DFT results

In2Se3-tet on SnSe2 by r2SCAN+rVV10 with HSE06 band edges (remark: unreliable, as it has next to no gap; this method failed a lab check: barrier for holes) → hole barrier from the lower sheet into the upper -0.956 eV
1L-PtSe₂/1L-PtSeS by r2SCAN+rVV10 with HSE06 band edges (remark: this method failed a lab check: barrier for holes) → hole barrier from the lower sheet into the upper -0.735 eV
MoSe2 on phosphorene by r2SCAN+rVV10 with HSE06 band edges (remark: this method failed a lab check: barrier for holes) → hole barrier from the lower sheet into the upper 0.238 eV
1L-GeSe/1L-PtSe₂ by r2SCAN+rVV10 with HSE06 band edges (remark: this method failed a lab check: barrier for holes) → hole barrier from the lower sheet into the upper -0.701 eV
1L-PtSe₂/1L-WSi₂N₄ by r2SCAN+rVV10 with HSE06 band edges (remark: this method failed a lab check: barrier for holes) → hole barrier from the lower sheet into the upper 0.126 eV
1L-HfSe₂/1L-phosphorene by r2SCAN+rVV10 with HSE06 band edges (remark: this method failed a lab check: barrier for holes) → hole barrier from the lower sheet into the upper 0.462 eV